Computed values

crystal & symmetry & functional & result \\
\hline
Ti2IrAl5 & C2/m & r2SCAN & unit cell volume (16 atoms) 244.8 Å³ \\
Ag6 Ca1 Ge2 & P4/mmm & SOGGA & unit cell volume (Z = 1) 164.0 Å³ \\
Cs4 Mn2 O5 Rb2 & C2/m & PBE+U & volume of the conventional unit cell 685.6 Å³; number of formula units Z 2 \\
Cs2 K1 Rb1 Se6 & Cm & PET-OMAD-S (machine-learned potential) & conventional cell volume 665.4 Å³; number of formula units Z 2 \\